Computed values

W7Mo (Im-3m), dilute Ni solute
functional: GGA-PBEsol
solution energy of Ni: 1.02 eV
dissolution energy of nickel at saturation: 1.21 eV
relaxation volume of the Ni solute: -3.8 Å^3